Ni2CoFe [P4/mmm] (+2% equibiaxial strain in (001), other strain components zero) was studied in MEAM (force field), where its minimum optical phonon frequency ω_min at the Γ point (imaginary modes negative) equals 181.6 1/cm.

An O dopant on a N site in chalcopyrite BeGeN2 (in equilibrium with the competing phases the host would decompose into) was studied in r²SCAN with HSE06 band edges, where its charge-state +1 formation energy (EF at the VB maximum) equals -0.54 eV and its charge-state -1 formation energy (EF at the VB maximum) equals 6.71 eV.

Within r2SCAN meta-GGA, CdSnAs2 [Amm2] is found to have a density of states within about 0.4 eV of the Fermi energy of 0.171 states/eV per atom.

Within r2SCAN meta-GGA, Zn3Pt12Fe [P4/mmm] is found to have a largest sphere-integrated spin magnetic moment of 3.54 μ_B.

Y2Ni3Ga6 [P-62m] was studied in r2SCAN meta-GGA, where its interband part of Im ε(ω) at a photon energy of 0.5 eV equals 108, its interband part of Im ε(ω) at a photon energy of 0.75 eV equals 100, its interband part of Im ε(ω) at a photon energy of 1 eV equals 49, its interband part of Im ε(ω) at a photon energy of 1.25 eV equals 29, its interband part of Im ε(ω) at a photon energy of 1.5 eV equals 16 and its interband part of Im ε(ω) at a photon energy of 2 eV equals 11.

Within r2SCAN meta-GGA, Na2LiAlP2 [Cmce] is found to have a DOS effective mass md* of the conduction band of 1.5 m_e, a conduction band effective density of states Nc at room temperature of 4.4e+19 per cm³, an energy separation to the next conduction band of 0.04 eV, an effective mass of a hole (m*h) of 0.82 m_e, a density-of-states mass md* for holes of 2.9 m_e and a hole effective density of states (Nv) at room temperature of 1.2e+20 per cm³.

Within r2SCAN meta-GGA, AgYSe2 [Cm] is found to have a DOS effective mass md* of the conduction band of 0.25 m_e, a conduction band effective density of states Nc at room temperature of 3.2e+18 per cm³, an energy separation to the next conduction band of 0.41 eV, an effective mass of a hole (m*h) of 0.49 m_e, a density-of-states mass md* for holes of 1.2 m_e and a hole effective density of states (Nv) at room temperature of 3.4e+19 per cm³.

Within r²SCAN+U, Cu2SrF6 [C2/m] is found to have a net magnetization of 0.00 Bohr magnetons per atom.

Within HSE06 hybrid DFT, C14H14ClNO5 [P2_1] is found to have a theoretical direct band gap of 3.06 eV and a theoretical band gap including spin-orbit coupling of 3.06 eV.

GaIr3Hf3Ge2 [P-62m] was studied in r2SCAN meta-GGA, where its Ir–Ge nearest-neighbor distance equals 2.51 Å, its Ir–Ga nearest-neighbor distance equals 2.56 Å and its Hf–Ge nearest-neighbor distance equals 2.78 Å.

SnPtSe [P2_13] was studied in r2SCAN meta-GGA, where its bulk modulus B0 equals 116 GPa.

Within Boltzmann equation in r²SCAN, MgBaO2 [P3_121] is found to have a Wigner coherence term as a fraction of the total lattice thermal conductivity at room temperature (r2SCAN, Boltzmann transport) of 9.62 %, a max/min LTC anisotropy at room temperature (DFT-r2SCAN + BTE) of 1.05, a r2SCAN BTE phonon thermal conductivity κph in the direction of poorest heat conduction at room temperature of 4.19 W/(m·K), a r2SCAN Boltzmann-equation mean phonon linewidth relative to frequency at room temperature of 2.29 % and an average lattice thermal conductivity at room temperature from the Boltzmann transport equation with r2SCAN of 4.26 W/(m·K).

Be4Si11H21 [P-1] was studied in HSE06 hybrid DFT, where its theoretical E_gap equals 3.12 eV.

Within r²SCAN+rVV10 shifted to the HSE06 gap, MgHgSe2 [P1] is found to have a theoretical absorption onset relative to the band gap of 0.07 eV, a threshold energy for direct absorption of 10 per micrometer of 2.68 eV, an absorption coefficient at 589 nm from direct transitions of 4.3 per μm and a theoretical maximum power conversion efficiency of a 0.5 μm thick solar cell from direct absorption of 25.6 %.

Within HSE06 hybrid DFT, SrBi2O3(TeO3) [R3] is found to have a theoretical direct band gap of 4.06 eV, a theoretical band gap including spin-orbit coupling of 3.06 eV and a theoretical lowest direct bandgap including spin-orbit interaction of 3.25 eV.

When AgCl (Fm-3m) is measured, the smallest direct gap is 5.15 eV (single crystal, direct transition at zone centre). AgCl (silver monochloride) [Cmcm] was studied in HSE06 hybrid DFT, where its theoretical direct band gap equals 2.55 eV.

Within r2SCAN meta-GGA, Zr4Si4Se3S [I4mm] is found to have an atomic volume of 18.6 Å³ per atom.

Within r²SCAN+rVV10, amorphous arsenic-tellurium (11 at.% As and 89 at.% Te) (remark: a learned potential made the glass) is found to have a density of 5.690 g/cm³, an E of 19.472 GPa, an average CN of 2.362, an average nearest-neighbor bond length of 2.813 Å and a formation energy relative to the pure elements of 0.124 eV per atom.

Within r²SCAN+rVV10 with HSE06 band edges, P63/mmc Be(0001) on P41212 SiO2(101) (remark: this method failed a lab check: a barrier's change between two metals on one substrate) is found to have a ΦBn of 2.87 eV and a ΦBp of 4.69 eV.

C22H24O2 [P-1] was studied in r²SCAN+rVV10, where its b-axis hole effective mass equals 5.2 m_e.

Sc2Ba3Ge4O14 [C2] was studied in r2SCAN meta-GGA, where its first-order pressure coefficient of the electronic gap equals 49.3 meV/GPa, its theoretical band gap volume deformation potential equals -4.67 eV, its theoretical logarithmic volume derivative of the minimum direct bandgap equals -4.58 eV and its inverse volume compressibility equals 94.7 GPa.

Within r²SCAN+SOC, p-type carriers in PbAgSm [P6_3mc] (remark: The undoped crystal's own electrons and holes change the coefficient by 10 μV/K or more up to 10²⁰ per cm³ at 300 K, up to 10²⁰ at 600 K and up to 10²¹ at 900 K, and the second set's often at heavier doping and lower temperature too. Those values, of which some even have their sign reversed, hang on the overlap, and on giving electrons and holes the same relaxation time. r2SCAN can close a real gap. In the DFT code and without spin-orbit coupling, HSE06 gives these bands no gap) is found to have a 600 K Seebeck coefficient when doped to 1e+18 carriers per cubic centimeter of -29 μV/K, a 600 K Seebeck coefficient when doped to 1e+19 carriers per cubic centimeter of -29 μV/K, a 600 K Seebeck coefficient when doped to 1e+20 carriers per cubic centimeter of -26 μV/K and a 600 K Seebeck coefficient when doped to 1e+21 carriers per cubic centimeter of 24 μV/K.

Within DFT-LDA, BeCdSnPbP4 [I-4] (remark: doubtful: the gap is so narrow that the bands may be crossed or inverted) is found to have a theoretical E_gap of 0.07 eV.

Within r²SCAN+rVV10, PbLiSb [P4/nmm] is found to have a DOS effective mass md* of the conduction band of 1.3 m_e, a conduction band effective density of states Nc at room temperature of 3.6e+19 per cm³, an energy separation to the next conduction band of 0.00 eV, an effective mass of a hole (m*h) of 0.15 m_e, a density-of-states mass md* for holes of 1.0 m_e and a hole effective density of states (Nv) at room temperature of 2.5e+19 per cm³.